DFT results

r2SCAN gives rhombohedral Rb4PrAc3O8 (rubidium praseodymium actinium oxide) in No. 166 a distance between the nearest praseodymium and oxygen atoms of 2.48 Å, a distance between the nearest actinium and oxygen atoms of 2.53 Å and a distance between the nearest rubidium and oxygen atoms of 3.01 Å.

r²SCAN+rVV10 gives C20H30Br2Th in Fmm2 a distance between the nearest carbon and hydrogen atoms of 1.09 Å, a NN C–C separation of 1.42 Å, a distance between the nearest thorium and carbon atoms of 2.77 Å and a distance between the nearest thorium and bromine atoms of 2.82 Å.

r²SCAN+U gives orthorhombic U2PuO6 (uranium plutonium oxide) in No. 71 a distance between the nearest plutonium and oxygen atoms of 2.33 Å and a distance between the nearest uranium and oxygen atoms of 2.33 Å.

r²SCAN+rVV10 predicts that trigonal Al3H7S in No. 156 has a distance between the nearest aluminum and hydrogen atoms of 1.69 Å and a distance between the nearest aluminum and sulfur atoms of 2.30 Å.

r²SCAN+rVV10 predicts that rhombohedral GaGeSb in No. 166 has a NN Ga–Ga separation of 2.44 Å, a NN Ge–Ge separation of 2.54 Å and a distance between the nearest gallium and antimony atoms of 2.61 Å.

r²SCAN+rVV10 predicts that orthorhombic ordered ZnI0.5Br1.5 in No. 25 has a distance between the nearest zinc and bromine atoms of 2.42 Å and a distance between the nearest zinc and iodine atoms of 2.59 Å.

r²SCAN+rVV10 predicts that monoclinic RbScI4 (rubidium scandium iodide) in No. 15 has a distance between the nearest scandium and iodine atoms of 2.81 Å and a distance between the nearest rubidium and iodine atoms of 3.55 Å.

r2SCAN gives monoclinic Ni3BAs in No. 12 a NN B–B separation of 1.90 Å, a distance between the nearest nickel and boron atoms of 2.03 Å and a distance between the nearest nickel and arsenic atoms of 2.30 Å.

r2SCAN gives tetragonal ZrMnCuSi2 (zirconium manganese copper silicide) in No. 119 a NN Si–Si separation of 2.30 Å, a distance between the nearest copper and silicon atoms of 2.37 Å, a distance between the nearest manganese and silicon atoms of 2.37 Å and a distance between the nearest zirconium and silicon atoms of 2.89 Å.

r²SCAN+U gives monoclinic Sr6CrRu2O12 (strontium chromium ruthenium oxide) in No. 12 a distance between the nearest ruthenium and oxygen atoms of 1.93 Å, a distance between the nearest chromium and oxygen atoms of 1.94 Å and a distance between the nearest strontium and oxygen atoms of 2.43 Å.

r²SCAN+U gives trigonal KSrNpCl6 (potassium strontium neptunium chloride) in No. 163 a distance between the nearest neptunium and chlorine atoms of 2.77 Å, a distance between the nearest strontium and chlorine atoms of 2.90 Å and a distance between the nearest potassium and chlorine atoms of 3.17 Å.

r²SCAN+rVV10 gives tetragonal Rb3NiO2 (rubidium nickel oxide) in No. 136 a distance between the nearest nickel and oxygen atoms of 1.75 Å and a distance between the nearest rubidium and oxygen atoms of 2.68 Å.

r2SCAN gives orthorhombic Sr6PdZn5 intermetallic in No. 65 a distance between the nearest strontium and zinc atoms of 3.26 Å and a distance between the nearest strontium and palladium atoms of 3.27 Å.

r²SCAN+U gives trirutile MoCr2O6 a distance between the nearest molybdenum and oxygen atoms of 1.90 Å and a distance between the nearest chromium and oxygen atoms of 1.95 Å.

r2SCAN predicts that tetragonal YSc2Zn2 intermetallic in No. 127 has a NN Zn–Zn separation of 2.79 Å, a distance between the nearest scandium and zinc atoms of 2.87 Å and a distance between the nearest yttrium and zinc atoms of 3.10 Å.

r2SCAN gives orthorhombic Mg3Cu4P4 (magnesium copper phosphide) in No. 71 a distance between the nearest copper and phosphorus atoms of 2.32 Å and a distance between the nearest magnesium and phosphorus atoms of 2.70 Å.

r²SCAN+rVV10 gives monoclinic CH3O3PSn in No. 14 a distance between the nearest hydrogen and carbon atoms of 1.09 Å, a distance between the nearest phosphorus and oxygen atoms of 1.53 Å and a distance between the nearest tin and oxygen atoms of 2.09 Å.

r2SCAN gives trigonal YMgIr2Ga2 intermetallic in No. 164 a distance between the nearest iridium and gallium atoms of 2.51 Å, a distance between the nearest magnesium and iridium atoms of 2.75 Å and a distance between the nearest yttrium and gallium atoms of 3.09 Å.

r2SCAN predicts that cubic Ta4Ni2N (tantalum nickel nitride) in No. 227 has a distance between the nearest tantalum and nitrogen atoms of 2.15 Å and a distance between the nearest tantalum and nickel atoms of 2.48 Å.

r2SCAN predicts that triclinic BaAl2P4O14 in No. 2 has a distance between the nearest phosphorus and oxygen atoms of 1.49 Å, a distance between the nearest aluminum and oxygen atoms of 1.86 Å and a distance between the nearest barium and oxygen atoms of 2.75 Å.

r2SCAN predicts that tetragonal Rh2La3B2N3 in No. 139 has a distance between the nearest boron and nitrogen atoms of 1.46 Å, a distance between the nearest rhodium and boron atoms of 2.21 Å and a distance between the nearest lanthanum and nitrogen atoms of 2.51 Å.

r²SCAN+rVV10 gives triclinic C7H2BrF4NO in No. 2 a distance between the nearest hydrogen and oxygen atoms of 0.99 Å, a distance between the nearest carbon and hydrogen atoms of 1.09 Å, a distance between the nearest carbon and nitrogen atoms of 1.28 Å, a distance between the nearest carbon and fluorine atoms of 1.33 Å, a NN C–C separation of 1.38 Å and a distance between the nearest carbon and bromine atoms of 1.86 Å.

r2SCAN gives ScTi2TaC4 in I4/mmm a distance between the nearest tantalum and carbon atoms of 2.17 Å, a distance between the nearest scandium and carbon atoms of 2.21 Å and a distance between the nearest titanium and carbon atoms of 2.22 Å.

r2SCAN predicts that tetragonal ScFe2Al4 intermetallic in No. 139 has a NN Fe–Fe separation of 2.51 Å, a NN Al–Al separation of 2.58 Å and a distance between the nearest scandium and aluminum atoms of 2.74 Å.

r2SCAN gives CoIrSi in P4/nmm a distance between the nearest cobalt and silicon atoms of 2.32 Å and a distance between the nearest iridium and silicon atoms of 2.34 Å.

r²SCAN+rVV10 gives monoclinic C10H15N3O5 in No. 4 a distance between the nearest hydrogen and oxygen atoms of 0.98 Å, a distance between the nearest hydrogen and nitrogen atoms of 1.01 Å, a distance between the nearest carbon and hydrogen atoms of 1.08 Å, a distance between the nearest carbon and oxygen atoms of 1.25 Å, a distance between the nearest carbon and nitrogen atoms of 1.33 Å and a NN C–C separation of 1.36 Å.

r2SCAN predicts that tetragonal Hf2CoSi2 (hafnium cobalt silicide) in No. 127 has a distance between the nearest cobalt and silicon atoms of 2.37 Å and a distance between the nearest hafnium and silicon atoms of 2.64 Å.

r²SCAN+U gives CuNb2O6 in C2 a distance between the nearest niobium and oxygen atoms of 1.84 Å and a distance between the nearest copper and oxygen atoms of 1.95 Å.

r²SCAN+rVV10 gives ScI4 in P-1 a distance between the nearest scandium and iodine atoms of 2.77 Å and a NN I–I separation of 2.87 Å.

r²SCAN+rVV10 gives weissbergite (TlSbS2) a distance between the nearest antimony and sulfur atoms of 2.42 Å and a distance between the nearest thallium and sulfur atoms of 3.03 Å.

r2SCAN predicts that hexagonal Hf6PdIn2 intermetallic in No. 189 has a distance between the nearest hafnium and palladium atoms of 2.70 Å and a distance between the nearest hafnium and indium atoms of 3.01 Å.

r2SCAN gives tetragonal Ce3Zn22 intermetallic in No. 141 a NN Zn–Zn separation of 2.53 Å and a distance between the nearest cerium and zinc atoms of 3.08 Å.